r2SCAN+rVV10 run on rhombohedral YKS2 (R-3m) finished: vibrational contribution to the free energy at 50 K = 33 meV atom⁻¹, vibrational contribution to the free energy at 100 K = 30 meV atom⁻¹, vibrational contribution to the free energy at 200 K = 13 meV atom⁻¹, vibrational contribution to the free energy at 298 K = -14 meV atom⁻¹, vibrational contribution to the free energy at 600 K = -141 meV atom⁻¹, vibrational contribution to the free energy at 1000 K = -368 meV atom⁻¹
HSE06 hybrid DFT run on AgTlSe2 (R-3m) finished: calculated band gap = 0.00 eV; vs experiment: AgTlSe2 (phase not stated): band gap = 0.72 eV
SevenNet-0 (machine-learned potential) run on trigonal Sn2PbBa3O9 (P-3m1) finished: wavenumber of the lowest-lying optical phonon at the Brillouin zone centre (negative if imaginary) = 59.61 cm-1
r2SCAN+rVV10 run on triclinic Sn16Zn15HfSb16P16 (P1) finished: net magnetic moment μ = 0.00 Bohr magnetons per atom
r2SCAN+U, Reuss's bound at 300 K run on rhombohedral Ni4MgO8 (R-3m) finished: r2SCAN+U Reuss bulk modulus BR at 300 K = 101.6 GPa
r2SCAN with HSE06 band edges run on Ruddlesden-Popper Sr2SnO4 (I4/mmm), interstitial H, in the growth that favours it most finished: formation energy at the VBM for charge state +1 = -1.76 eV, formation energy at the VBM for charge state -1 = 5.04 eV
r2SCAN meta-GGA run on Zr2SnC MAX phase (P63/mmc) finished: resistivity ρa at T = 300 K = 14 μΩ cm, c-axis resistivity at 300 K = 30 μΩ cm
r2SCAN+rVV10 run on SrMg2Bi2 (0001)/Al5C3N (0001) stack finished: interfacial work of separation = 0.640 J m-2, smallest cross-interface atomic separation = 2.39 Å, interfacial dipole energy = 0.763 eV